Simulation summary

Task: estimate the PBE0 result for Na3CrI6 in P-31c (remark: another spin order may be lower).
Answer: net magnetic moment 3.0 μB per formula unit